DFT results

We ran r²SCAN+D3 on NaSc(SeO3)2 (space group No. 62) and found that its unit-cell volume (40 atoms) is 561.2 Å³.
We ran r2SCAN on Cm2AsS (space group No. 166) and found that its unit cell volume (hexagonal axes, 12 atoms) is 291.8 Å³.
We ran rSCAN on NaAlSe2S (space group No. 8) and found that its conventional cell volume (10 atoms) is 237.4 Å³.
We ran r2SCAN on lanthanum zinc titanate (space group No. 148) and found that its unit cell volume (hexagonal axes) is 368.5 Å³ and its number of atoms in the cell is 30.
We ran HSE06 on SrBi2O6 (space group No. 162) and found that its conventional cell volume is 144.0 Å³ and its number of formula units Z is 1.
We ran MACE-MPA-0 (machine-learned potential) on CaAu2Se4 (space group No. 88) and found that its unit cell volume (28 atoms) is 712.2 Å³.
When B1 magnesium sulphide is calculated with PBEsol, the cell volume (8 atoms) is 138.9 Å³.
When Ga3PSb2 (space group No. 25) is calculated with PET-OMat-S (machine-learned potential), the volume of the conventional unit cell is 320.6 Å³ and the number of atoms in the cell is 12.
When V6GaPt (space group No. 200) is calculated with r2SCAN, the volume of the unit cell (Z = 1) is 108.7 Å³ and the volume per atom is 13.59 Å³.
We ran r2SCAN on orthorhombic cadmium diphosphide and found that its cell volume V (Z = 4) is 280.6 Å³.
When BiSbTeSe2 (space group R3m) is calculated with r²SCAN+D3, the cell volume V (hexagonal axes, 15 atoms) is 449.1 Å³ and the volume per atom is 29.94 Å³.
When Mn4Ru2SiGe (space group No. 115) is calculated with SevenNet-l3i5 (machine-learned potential), the conventional cell volume is 100.2 Å³ and the number of formula units Z is 1.
When In4N3As (space group No. 38) is calculated with PBE, the unit-cell volume (16 atoms) is 305.3 Å³.
When Mg4SSe3 (space group No. 25) is calculated with PBEsol, the unit-cell volume is 201.6 Å³ and the number of formula units Z is 1.
When BaAl2AgSi (space group No. 107) is calculated with r²SCAN+SOC, the cell volume V is 222.2 Å³, the number of formula units Z is 2 and the volume per atom is 22.22 Å³.
We ran r²SCAN+U on Ra2TiReO6 (space group No. 99) and found that its volume of the unit cell is 135.2 Å³ and its number of atoms in the cell is 10.
When Ba3Lu2UO9 (space group No. 164) is calculated with r2SCAN, the conventional cell volume is 240.9 Å³, the number of atoms in the cell is 15 and the volume per atom is 16.06 Å³.
When Ge3SnTe4 (space group No. 166) is calculated with PBEsol, the unit-cell volume (hexagonal axes) is 647.5 Å³ and the number of formula units Z is 3.
We ran WC on BaMgPH (space group No. 186) and found that its cell volume V (8 atoms) is 181.3 Å³.
When Sb2TeI (space group R-3m) is calculated with r²SCAN+rVV10, the cell volume (hexagonal axes) is 844.6 Å³ and the number of atoms in the cell is 24.
When NiCuIn (space group No. 156) is calculated with SevenNet-0 (machine-learned potential), the volume of the conventional unit cell (6 atoms) is 91.25 Å³ and the volume per atom is 15.21 Å³.
When TiNiGe2 (space group No. 31) is calculated with r2SCAN, the unit cell volume is 117.9 Å³ and the number of formula units Z is 2.
When Ca2ScTaO6 (space group R3) is calculated with r2SCAN, the unit-cell volume (hexagonal axes, Z = 3) is 373.5 Å³.
When ScSbS3 (space group No. 11) is calculated with r²SCAN+rVV10, the unit cell volume is 232.5 Å³ and the number of atoms in the cell is 10.
When Au2ZnGeTe4 (space group No. 121) is calculated with HSE06, the unit cell volume is 482.3 Å³ and the number of formula units Z is 2.
We ran r2SCAN on Ti5ZnB4N (space group Pmmm) and found that its unit cell volume (11 atoms) is 117.2 Å³.
When SrSnSb (space group No. 63) is calculated with r²SCAN+rVV10, the volume of the unit cell (12 atoms) is 408.0 Å³.
When CaYIrPd (space group No. 216) is calculated with r2SCAN, the volume of the conventional unit cell is 324.6 Å³ and the number of atoms in the cell is 16.
When Zn3PtSn8 (space group No. 221) is calculated with r²SCAN+SOC, the unit cell volume (12 atoms) is 291.2 Å³.
When CoCu (space group No. 12) is calculated with PBEsol, the cell volume is 86.88 Å³ and the number of formula units Z is 4.
We ran PET-OMat-S (machine-learned potential) on L12 Fe3Pd (space group No. 221) and found that its unit cell volume (4 atoms) is 51.71 Å³.
When HgInAlO4 (space group No. 74) is calculated with r2SCAN, the cell volume (Z = 4) is 345.0 Å³.